With DFT (LDA), we obtain for Mg₃CO (space group Cmme) a unit cell volume of 273.0 Å³, a number of formula units Z of 4 and a volume per atom of 13.65 Å³. With DFT (LDA), we obtain for LiO (space group P4₂/mnm) a unit cell volume of 75.53 Å³ and a number of atoms in the cell of 8.